First-principles data

| compound | space group | case | method | remark | result |
|---|---|---|---|---|---|
| V2MoTe6 | C2/m | sheet, 2 layers | r2SCAN+D3(BJ) | - | cleavage energy 0.47 J/m2 |
| cubic HfW2O8 | #198 | tungsten-on-hafnium antisite | r2SCAN with HSE06 band edges | - | N_unpaired (q = +2) 0.00; N_unpaired (q = +1) 1; N_unpaired (q = 0) 2; N_unpaired (q = -1) 3 |
| R-3c IrF3 (10-14) on Pnma Sr3SiO (100) | - | - | r2SCAN+rVV10 | - | work of separation (WoS) 3.43 J/m2; shortest interfacial contact distance 2.23 Å |
| orthorhombic Ga2GeO5 | #63 | neutral oxygen vacancy, Wyckoff site 8f, x = 0, y = 0.05, z = 0.62, O-rich chemical potential | r2SCAN | - | formation energy of the unrelaxed defect 5.28 eV; total moment difference (final − initial) 0.0 μB |
| tetragonal Y4Ni3Al16 | #123 | - | r2SCAN | - | Y 4d contribution to N(EF) in states per eV per Y atom 0.38; Ni 3d contribution to N(EF) in states per eV per Ni atom 0.23; Al 3p contribution to N(EF) in states per eV per Al atom 0.14 |
| Ca2RhSb2 | C2/m | - | r2SCAN+rVV10 | - | DOS(EF) (with SOC) 0.45 per eV per atom |
| orthorhombic La6GeSi2 | #71 | - | r2SCAN | - | plasma frequency 1.44 eV; rms electron group velocity at EF 1.58 ×10⁵ m/s; ρ·λ 41.3 ×10⁻¹⁶ Ω m²; ħω_p,min 1.19 eV; largest principal plasma frequency 1.57 eV; resistivity scaling figure of merit ρλ for the best axis 35.7 ×10⁻¹⁶ Ω m² |
| bixbyite Sc2O3 | - | fluorine–fluorine defect pair (F_{O}–F_{O}) | PBE0 | - | pairing energy for (F_{O}-F_{O})[2+] from F_{O}[+] + F_{O}[+] (positive means attraction) -0.24 eV; pairing energy for (F_{O}-F_{O})[0] from F_{O}[0] + F_{O}[0] (positive means attraction) 0.33 eV; pairing energy for (F_{O}-F_{O})[-] from F_{O}[-] + F_{O}[0] (positive means attraction) 0.30 eV; pairing energy for (F_{O}-F_{O})[2-] from F_{O}[-] + F_{O}[-] (positive means attraction) 0.04 eV |
| melt-quenched amorphous (Al2O3)0.585(SiO2)0.374(Y2O3)0.041 | - | - | r2SCAN | a learned potential made the glass | calculated band gap (tail states included) 4.298 eV |
| KBC4N4 | I41/a | - | r2SCAN | - | energy separation ΔE to the next valence band 0.00 eV |
| Ca2N/ML WS2 junction | - | - | r2SCAN+rVV10 | - | unrelaxed separation energy per unit area 1.399 J/m2; interfacial separation d_int 2.59 Å; WF of the contact 3.568 eV; change in E_vac after adding the 2D layer 0.817 eV |
| Rb2Pa2USe6 | C2/m | - | r2SCAN+rVV10 | - | formation enthalpy -1.59 eV atom⁻¹ |
| Rb2K2P3 | Cmcm | - | HSE06 | - | calculated minimum vertical gap between the valence and conduction bands 0.71 eV |
| tetragonal SrMg2Cu2 | #139 | - | r2SCAN | - | EFG tensor eigenvalue Vzz for Sr 3.39 ×10²¹ V/m²; EFG asymmetry parameter η at the Sr site 0.00; magnitude of CQ(Sr) 25.0 MHz; position of the highest-frequency peak in the strontium NQR spectrum 4.17 MHz; EFG tensor eigenvalue Vzz for Mg 0.19 ×10²¹ V/m²; EFG asymmetry parameter η at the Mg site 0.00 |
| rhombohedral Na3U4O12 | #148 | - | r2SCAN+U | - | EFG tensor eigenvalue Vzz for Na 1.93 ×10²¹ V/m²; EFG asymmetry parameter η at the Na site 0.13; magnitude of CQ(Na) 4.84 MHz; position of the highest-frequency peak in the sodium NQR spectrum 2.43 MHz |
| tetragonal CaIn2Sb | #123 | - | r2SCAN+rVV10 | - | Ca 3d contribution to N(EF) in states per eV per Ca atom 0.26; In 5s contribution to N(EF) in states per eV per In atom 0.11; In 5p contribution to N(EF) in states per eV per In atom 0.36; Sb 5s contribution to N(EF) in states per eV per Sb atom 0.051; Sb 5p contribution to N(EF) in states per eV per Sb atom 0.29 |